DFT results

DFT (r2SCAN) predicts that SrCu2Ga2 [I4/mmm, No. 139] has a width of the hyperbolic frequency range of 0.00 eV and a mean imaginary part of the interband dielectric function from 800 to 2500 nm of 32.